First-principles data

r2SCAN+U predicts that Ba2VO(PO4)2 (C2/c) has a heat capacity at 50 K and constant volume of 59 J/(mol K), a heat capacity at 100 K and constant volume of 120 J/(mol K), a heat capacity at 200 K and constant volume of 195 J/(mol K), a heat capacity at 298 K and constant volume of 241 J/(mol K), a heat capacity at 600 K and constant volume of 307 J/(mol K) and a heat capacity at 1000 K and constant volume of 332 J/(mol K). r2SCAN predicts that Sr₃Ga₃Ge₂NbO₁₄ (P321) has a heat capacity at 50 K and constant volume of 83 J/(mol K), a heat capacity at 100 K and constant volume of 205 J/(mol K), a heat capacity at 200 K and constant volume of 352 J/(mol K), a heat capacity at 298 K and constant volume of 435 J/(mol K), a heat capacity at 600 K and constant volume of 529 J/(mol K) and a heat capacity at 1000 K and constant volume of 557 J/(mol K). r2SCAN+U predicts that orthorhombic perovskite ScVO₃ has a heat capacity at 50 K and constant volume of 7.5 J/(mol K), a heat capacity at 100 K and constant volume of 30.5 J/(mol K), a heat capacity at 200 K and constant volume of 71.5 J/(mol K), a heat capacity at 298 K and constant volume of 94.0 J/(mol K), a heat capacity at 600 K and constant volume of 115.5 J/(mol K) and a heat capacity at 1000 K and constant volume of 121.0 J/(mol K). r2SCAN predicts that Ga₂MoO₄(SeO₃)₂ (Pnma) has a heat capacity at 50 K and constant volume of 45 J/(mol K), a heat capacity at 100 K and constant volume of 117 J/(mol K), a heat capacity at 200 K and constant volume of 218 J/(mol K), a heat capacity at 298 K and constant volume of 274 J/(mol K), a heat capacity at 600 K and constant volume of 340 J/(mol K) and a heat capacity at 1000 K and constant volume of 362 J/(mol K). r2SCAN predicts that tilasite (CaMg(AsO₄)F) has a heat capacity at 50 K and constant volume of 20.0 J/(mol K), a heat capacity at 100 K and constant volume of 60.8 J/(mol K), a heat capacity at 200 K and constant volume of 118.4 J/(mol K), a heat capacity at 298 K and constant volume of 148.8 J/(mol K), a heat capacity at 600 K and constant volume of 182.4 J/(mol K) and a heat capacity at 1000 K and constant volume of 192.8 J/(mol K). r2SCAN gives spinel MgRh₂O₄ a heat capacity at 50 K and constant volume of 9.8 J/(mol K), a heat capacity at 100 K and constant volume of 36.4 J/(mol K), a heat capacity at 200 K and constant volume of 93.1 J/(mol K), a heat capacity at 298 K and constant volume of 126.7 J/(mol K), a heat capacity at 600 K and constant volume of 160.3 J/(mol K) and a heat capacity at 1000 K and constant volume of 169.4 J/(mol K). r2SCAN+U gives KV(SO₄)₂ (C2/m) a heat capacity at 50 K and constant volume of 42 J/(mol K), a heat capacity at 100 K and constant volume of 92 J/(mol K), a heat capacity at 200 K and constant volume of 155 J/(mol K), a heat capacity at 298 K and constant volume of 196 J/(mol K), a heat capacity at 600 K and constant volume of 257 J/(mol K) and a heat capacity at 1000 K and constant volume of 282 J/(mol K). r2SCAN gives Nd₂Cu₂Cd (Cmmm) a heat capacity at 50 K and constant volume of 67.0 J/(mol K), a heat capacity at 100 K and constant volume of 103.5 J/(mol K), a heat capacity at 200 K and constant volume of 118.5 J/(mol K), a heat capacity at 298 K and constant volume of 122.0 J/(mol K), a heat capacity at 600 K and constant volume of 124.0 J/(mol K) and a heat capacity at 1000 K and constant volume of 124.5 J/(mol K). r2SCAN+U gives Bi2NiMnO6 (C2/c) a heat capacity at 50 K and constant volume of 40 J/(mol K), a heat capacity at 100 K and constant volume of 89 J/(mol K), a heat capacity at 200 K and constant volume of 163 J/(mol K), a heat capacity at 298 K and constant volume of 201 J/(mol K), a heat capacity at 600 K and constant volume of 235 J/(mol K) and a heat capacity at 1000 K and constant volume of 244 J/(mol K). r2SCAN gives Cu3ZnF8 (P1) a heat capacity at 50 K and constant volume of 62 J/(mol K), a heat capacity at 100 K and constant volume of 137 J/(mol K), a heat capacity at 200 K and constant volume of 221 J/(mol K), a heat capacity at 298 K and constant volume of 256 J/(mol K), a heat capacity at 600 K and constant volume of 287 J/(mol K) and a heat capacity at 1000 K and constant volume of 295 J/(mol K). As measured, MgSe (rock salt, Fm-3m) has a heat capacity of 47.98 J/(mol K) (298 K). r2SCAN+rVV10 predicts that MgSe (R3m) has a heat capacity at 50 K and constant volume of 14.2 J/(mol K), a heat capacity at 100 K and constant volume of 28.0 J/(mol K), a heat capacity at 200 K and constant volume of 41.4 J/(mol K), a heat capacity at 298 K and constant volume of 45.8 J/(mol K), a heat capacity at 600 K and constant volume of 48.8 J/(mol K) and a heat capacity at 1000 K and constant volume of 49.4 J/(mol K). r2SCAN+rVV10 predicts that FeSb₂Se₄ (C2/m) has a heat capacity at 50 K and constant volume of 77.0 J/(mol K), a heat capacity at 100 K and constant volume of 133.7 J/(mol K), a heat capacity at 200 K and constant volume of 162.4 J/(mol K), a heat capacity at 298 K and constant volume of 168.7 J/(mol K), a heat capacity at 600 K and constant volume of 172.9 J/(mol K) and a heat capacity at 1000 K and constant volume of 174.3 J/(mol K). r2SCAN gives margarosanite (Ca₂PbSi₃O₉) a heat capacity at 50 K and constant volume of 44 J/(mol K), a heat capacity at 100 K and constant volume of 110 J/(mol K), a heat capacity at 200 K and constant volume of 202 J/(mol K), a heat capacity at 298 K and constant volume of 258 J/(mol K), a heat capacity at 600 K and constant volume of 332 J/(mol K) and a heat capacity at 1000 K and constant volume of 357 J/(mol K). r2SCAN predicts that La₃Ga₅O₁₂ (Ia3̄d) has a heat capacity at 50 K and constant volume of 54 J/(mol K), a heat capacity at 100 K and constant volume of 158 J/(mol K), a heat capacity at 200 K and constant volume of 314 J/(mol K), a heat capacity at 298 K and constant volume of 392 J/(mol K), a heat capacity at 600 K and constant volume of 466 J/(mol K) and a heat capacity at 1000 K and constant volume of 486 J/(mol K). r2SCAN predicts that Fr4RbHg3F12 (Im-3m) has a heat capacity at 50 K and constant volume of 246 J/(mol K), a heat capacity at 100 K and constant volume of 368 J/(mol K), a heat capacity at 200 K and constant volume of 448 J/(mol K), a heat capacity at 298 K and constant volume of 472 J/(mol K), a heat capacity at 600 K and constant volume of 492 J/(mol K) and a heat capacity at 1000 K and constant volume of 496 J/(mol K). r2SCAN predicts that ZnSnAsP (R3m) has a heat capacity at 50 K and constant volume of 30.4 J/(mol K), a heat capacity at 100 K and constant volume of 59.2 J/(mol K), a heat capacity at 200 K and constant volume of 84.4 J/(mol K), a heat capacity at 298 K and constant volume of 92.0 J/(mol K), a heat capacity at 600 K and constant volume of 97.6 J/(mol K) and a heat capacity at 1000 K and constant volume of 99.2 J/(mol K). r2SCAN predicts that RbBa₂BiO₅ (Immm) has a heat capacity at 50 K and constant volume of 64.8 J/(mol K), a heat capacity at 100 K and constant volume of 119.7 J/(mol K), a heat capacity at 200 K and constant volume of 174.6 J/(mol K), a heat capacity at 298 K and constant volume of 197.1 J/(mol K), a heat capacity at 600 K and constant volume of 216.9 J/(mol K) and a heat capacity at 1000 K and constant volume of 221.4 J/(mol K). r2SCAN+rVV10 predicts that MoSeS (P3̄m1) has a heat capacity at 50 K and constant volume of 10.5 J/(mol K), a heat capacity at 100 K and constant volume of 31.8 J/(mol K), a heat capacity at 200 K and constant volume of 56.7 J/(mol K), a heat capacity at 298 K and constant volume of 65.7 J/(mol K), a heat capacity at 600 K and constant volume of 72.3 J/(mol K) and a heat capacity at 1000 K and constant volume of 73.8 J/(mol K). r2SCAN predicts that CeNF (P4/nmm) has a heat capacity at 50 K and constant volume of 10.8 J/(mol K), a heat capacity at 100 K and constant volume of 31.2 J/(mol K), a heat capacity at 200 K and constant volume of 53.7 J/(mol K), a heat capacity at 298 K and constant volume of 63.3 J/(mol K), a heat capacity at 600 K and constant volume of 71.4 J/(mol K) and a heat capacity at 1000 K and constant volume of 73.5 J/(mol K). r2SCAN+rVV10 gives MnTa₂S₆ (C2/m) a heat capacity at 50 K and constant volume of 38.7 J/(mol K), a heat capacity at 100 K and constant volume of 98.1 J/(mol K), a heat capacity at 200 K and constant volume of 171.0 J/(mol K), a heat capacity at 298 K and constant volume of 197.1 J/(mol K), a heat capacity at 600 K and constant volume of 216.9 J/(mol K) and a heat capacity at 1000 K and constant volume of 221.4 J/(mol K). r2SCAN gives CaHfN₂ (R3̄m) a heat capacity at 50 K and constant volume of 10.8 J/(mol K), a heat capacity at 100 K and constant volume of 31.6 J/(mol K), a heat capacity at 200 K and constant volume of 63.2 J/(mol K), a heat capacity at 298 K and constant volume of 78.8 J/(mol K), a heat capacity at 600 K and constant volume of 93.6 J/(mol K) and a heat capacity at 1000 K and constant volume of 97.6 J/(mol K). r2SCAN+rVV10 predicts that ordered Hg₀.₅Cd₀.₅S (P3m1) has a heat capacity at 50 K and constant volume of 20.0 J/(mol K), a heat capacity at 100 K and constant volume of 31.6 J/(mol K), a heat capacity at 200 K and constant volume of 43.2 J/(mol K), a heat capacity at 298 K and constant volume of 46.6 J/(mol K), a heat capacity at 600 K and constant volume of 49.0 J/(mol K) and a heat capacity at 1000 K and constant volume of 49.6 J/(mol K). r2SCAN predicts that TlAlSiO₄ (Pnma) has a heat capacity at 50 K and constant volume of 36.4 J/(mol K), a heat capacity at 100 K and constant volume of 60.2 J/(mol K), a heat capacity at 200 K and constant volume of 96.6 J/(mol K), a heat capacity at 298 K and constant volume of 119.7 J/(mol K), a heat capacity at 600 K and constant volume of 153.3 J/(mol K) and a heat capacity at 1000 K and constant volume of 165.9 J/(mol K). r2SCAN+rVV10 gives CaSb₂F₁₂ (P1̄) a heat capacity at 50 K and constant volume of 81 J/(mol K), a heat capacity at 100 K and constant volume of 159 J/(mol K), a heat capacity at 200 K and constant volume of 253 J/(mol K), a heat capacity at 298 K and constant volume of 302 J/(mol K), a heat capacity at 600 K and constant volume of 351 J/(mol K) and a heat capacity at 1000 K and constant volume of 366 J/(mol K). r2SCAN gives SrCaGa₂N₂ (P4mm) a heat capacity at 50 K and constant volume of 34.8 J/(mol K), a heat capacity at 100 K and constant volume of 77.4 J/(mol K), a heat capacity at 200 K and constant volume of 115.2 J/(mol K), a heat capacity at 298 K and constant volume of 130.2 J/(mol K), a heat capacity at 600 K and constant volume of 144.0 J/(mol K) and a heat capacity at 1000 K and constant volume of 147.6 J/(mol K). r2SCAN predicts that Ca6PdO8 (Fm-3m) has a heat capacity at 50 K and constant volume of 26 J/(mol K), a heat capacity at 100 K and constant volume of 110 J/(mol K), a heat capacity at 200 K and constant volume of 244 J/(mol K), a heat capacity at 298 K and constant volume of 304 J/(mol K), a heat capacity at 600 K and constant volume of 354 J/(mol K) and a heat capacity at 1000 K and constant volume of 368 J/(mol K). r2SCAN gives YAgO₂ (P6₃/mmc) a heat capacity at 50 K and constant volume of 23.6 J/(mol K), a heat capacity at 100 K and constant volume of 42.8 J/(mol K), a heat capacity at 200 K and constant volume of 70.0 J/(mol K), a heat capacity at 298 K and constant volume of 82.8 J/(mol K), a heat capacity at 600 K and constant volume of 94.8 J/(mol K) and a heat capacity at 1000 K and constant volume of 98.0 J/(mol K). r2SCAN predicts that Zr₅TaSi₄ (P4/m) has a heat capacity at 50 K and constant volume of 38 J/(mol K), a heat capacity at 100 K and constant volume of 117 J/(mol K), a heat capacity at 200 K and constant volume of 196 J/(mol K), a heat capacity at 298 K and constant volume of 222 J/(mol K), a heat capacity at 600 K and constant volume of 242 J/(mol K) and a heat capacity at 1000 K and constant volume of 247 J/(mol K). r2SCAN gives BaYAgS₃ (Cmcm) a heat capacity at 50 K and constant volume of 51.0 J/(mol K), a heat capacity at 100 K and constant volume of 97.2 J/(mol K), a heat capacity at 200 K and constant volume of 131.4 J/(mol K), a heat capacity at 298 K and constant volume of 141.0 J/(mol K), a heat capacity at 600 K and constant volume of 147.6 J/(mol K) and a heat capacity at 1000 K and constant volume of 148.8 J/(mol K). r2SCAN gives Al₂(CN₂)₃ (R3̄c) a heat capacity at 50 K and constant volume of 10 J/(mol K), a heat capacity at 100 K and constant volume of 45 J/(mol K), a heat capacity at 200 K and constant volume of 118 J/(mol K), a heat capacity at 298 K and constant volume of 161 J/(mol K), a heat capacity at 600 K and constant volume of 219 J/(mol K) and a heat capacity at 1000 K and constant volume of 246 J/(mol K). r2SCAN+U predicts that ZnInMoF₆ (P312) has a heat capacity at 50 K and constant volume of 61.2 J/(mol K), a heat capacity at 100 K and constant volume of 113.4 J/(mol K), a heat capacity at 200 K and constant volume of 172.8 J/(mol K), a heat capacity at 298 K and constant volume of 196.2 J/(mol K), a heat capacity at 600 K and constant volume of 216.9 J/(mol K) and a heat capacity at 1000 K and constant volume of 221.4 J/(mol K). r2SCAN gives Li₈NbO₆ (P1̄) a heat capacity at 50 K and constant volume of 15 J/(mol K), a heat capacity at 100 K and constant volume of 74 J/(mol K), a heat capacity at 200 K and constant volume of 196 J/(mol K), a heat capacity at 298 K and constant volume of 268 J/(mol K), a heat capacity at 600 K and constant volume of 342 J/(mol K) and a heat capacity at 1000 K and constant volume of 362 J/(mol K).